Simulation summary

lanthanum iodide LaI3 (space group No. 176) / DFT (PBEsol) / volume of the unit cell: 310.1 Å³ / number of formula units Z: 2 / volume per atom: 38.76 Å³
strontium gallium arsenide Sr3Ga2As4 (space group No. 15) / PET-MAD-S 1.6 (machine-learned potential) / cell volume V: 972.4 Å³ / number of formula units Z: 4
SrZnAl intermetallic (space group No. 62) / DFT (r2SCAN) / cell volume V (Z = 4): 289.6 Å³ / volume per atom: 24.13 Å³
PbSiO3 (space group No. 33) / DFT (PBE) / unit cell volume (20 atoms): 337.0 Å³ / volume per atom: 16.85 Å³
Heusler TiFe2Si / DFT (PBEsol) / conventional cell volume: 178.1 Å³ / number of atoms in the cell: 16 / volume per atom: 11.13 Å³
Ir4Al5 (space group P-1) / MACE-MPA-0 (machine-learned potential) / unit cell volume: 128.1 Å³ / number of atoms in the cell: 9 / volume per atom: 14.23 Å³
cubic perovskite CsSnCl3 / DFT (r2SCAN) / volume of the conventional unit cell: 172.8 Å³ / number of atoms in the cell: 5
Tl2Cu6SeS3 (space group No. 8) / DFT (PBEsol) / unit-cell volume: 423.4 Å³ / number of formula units Z: 2
indium chromium telluride InCrTe4 (space group No. 12) / r2SCAN+rVV10 / unit cell volume: 337.3 Å³ / number of atoms in the cell: 12
LaCm3O6 (space group No. 156) / DFT (r2SCAN) / conventional cell volume: 153.7 Å³ / number of atoms in the cell: 10
α-SrSiO3 (space group No. 15) / DFT (PBE) / cell volume (Z = 12): 920.4 Å³
NaLiSrSiO4 (space group No. 82) / DFT (PBEsol) / volume of the conventional unit cell (16 atoms): 189.7 Å³